| Crystal | Space group | Theory | Remark | Result |
|---|---|---|---|---|
| Nb₃Al₃Si₂C₄ | P3̄m1 | PET-OMat-S (machine-learned potential) | - | unit cell volume 150.6 Å³; number of atoms in the cell 12 |
| GeSe₂ | Ibam | PBE+D3(BJ) | - | conventional cell volume 337.2 Å³; number of atoms in the cell 12 |
| AgC2N3 | Pnma | PET-OMat-S (machine-learned potential) | doubtful: it relaxed to a cell whose proportions differ from the given one's by over 8% | unit-cell volume (24 atoms) 473.0 Å³ |
| Hg₂Ge | I4₁/amd | GGA-PBEsol | - | volume of the conventional unit cell (Z = 4) 270.6 Å³ |
| TlOCl | Pmmn | HSE06+D3 | - | unit-cell volume (6 atoms) 121.6 Å³ |
| Li2CoMn3O8 | R-3m | r2SCAN+U | - | volume of the unit cell (hexagonal axes, 42 atoms) 417.1 Å³ |
| CsPt₂Se₃ | R3̄m | PET-OMat-S+D3(BJ) (machine-learned potential) | - | cell volume (hexagonal axes) 1002 Å³; number of atoms in the cell 36 |
| Ti2NbPd8 | C2/m | GGA-PBEsol | - | unit cell volume (22 atoms) 326.5 Å³ |